Simulation summary

When tetragonal PaMo4O12 (I4/mmm, no. 139) is calculated with r2SCAN+U, the E_hull is 120 meV/atom, the DOS at EF is 0.21 per eV per atom, the band value of the electronic specific heat coefficient is 8.3 mJ/(mol K²), the ρ is 5.94 g/cm3 and the SOC-corrected formation energy is -2.293 eV atom⁻¹.

We ran DFT-r2SCAN on hexagonal HfRhPt (P63/mmc, no. 194) and found that its E_hull is 65 meV/atom, its E_coh per atom is 6.82 eV atom⁻¹, its DOS at EF is 0.56 per eV per atom, its band value of the electronic specific heat coefficient is 3.93 mJ/(mol K²), its ρ is 16.21 g/cm3 and its SOC-corrected formation energy is -0.983 eV atom⁻¹.

When tetragonal Ba2Bi4Sb (I4/mmm, no. 139) is calculated with r2SCAN+rVV10, the E_hull is 140 meV/atom, the E_coh per atom is 3.07 eV atom⁻¹, the DOS at EF is 0.62 per eV per atom, the band value of the electronic specific heat coefficient is 10.22 mJ/(mol K²), the ρ is 8.04 g/cm3 and the SOC-corrected formation energy is -0.607 eV atom⁻¹.

When orthorhombic Sc2PtGa3 (Pmm2, no. 25) is calculated with DFT-r2SCAN, the E_hull is 81 meV/atom, the E_coh per atom is 4.57 eV atom⁻¹, the DOS at EF is 0.48 per eV per atom, the band value of the electronic specific heat coefficient is 6.72 mJ/(mol K²), the ρ is 7.76 g/cm3 and the SOC-corrected formation energy is -0.853 eV atom⁻¹.

We ran DFT-r2SCAN on MnFeAs (Pnma) and found that its E_hull is 75 meV/atom, its E_coh per atom is 3.81 eV atom⁻¹, its DOS at EF is 0.50 per eV per atom, its band value of the electronic specific heat coefficient is 3.57 mJ/(mol K²) and its ρ is 7.09 g/cm3.

When Y3Mg3RhIrCu (P-6) is calculated with DFT-r2SCAN, the E_hull is 0.0 meV/atom, the E_coh per atom is 4.30 eV atom⁻¹, the DOS at EF is 0.63 per eV per atom, the band value of the electronic specific heat coefficient is 13.32 mJ/(mol K²), the ρ is 6.23 g/cm3 and the SOC-corrected formation energy is -0.522 eV atom⁻¹.

We ran DFT-r2SCAN on rhombohedral LaMgPdCu (R3m, no. 160) and found that its E_hull is 51 meV/atom, its E_coh per atom is 3.87 eV atom⁻¹, its DOS at EF is 0.53 per eV per atom, its band value of the electronic specific heat coefficient is 5.00 mJ/(mol K²) and its ρ is 6.43 g/cm3.

We ran DFT-r2SCAN on cubic TiMnCoRh (F-43m, no. 216) and found that its E_hull is 30 meV/atom, its E_coh per atom is 5.06 eV atom⁻¹, its DOS at EF is 0.39 per eV per atom, its band value of the electronic specific heat coefficient is 3.72 mJ/(mol K²) and its ρ is 8.10 g/cm3.

When YRu2RhB (P4/mmm) is calculated with DFT-r2SCAN, the E_hull is 73 meV/atom, the E_coh per atom is 6.15 eV atom⁻¹, the DOS at EF is 0.56 per eV per atom, the band value of the electronic specific heat coefficient is 6.55 mJ/(mol K²) and the ρ is 9.23 g/cm3.

When rhombohedral SrMg2Zn2Si2 (R-3m, no. 166) is calculated with DFT-r2SCAN, the E_hull is 118 meV/atom, the E_coh per atom is 2.71 eV atom⁻¹, the DOS at EF is 0.24 per eV per atom, the band value of the electronic specific heat coefficient is 3.99 mJ/(mol K²) and the ρ is 3.84 g/cm3.

When Pd8In2Se (Immm) is calculated with DFT-r2SCAN, the E_hull is 56 meV/atom, the E_coh per atom is 4.04 eV atom⁻¹, the DOS at EF is 0.42 per eV per atom, the band value of the electronic specific heat coefficient is 10.8 mJ/(mol K²) and the ρ is 10.64 g/cm3.

When orthorhombic Ti6Co5 (Cmmm, no. 65) is calculated with DFT-r2SCAN, the E_hull is 101 meV/atom, the E_coh per atom is 4.97 eV atom⁻¹, the DOS at EF is 0.70 per eV per atom, the band value of the electronic specific heat coefficient is 18.3 mJ/(mol K²) and the ρ is 6.26 g/cm3.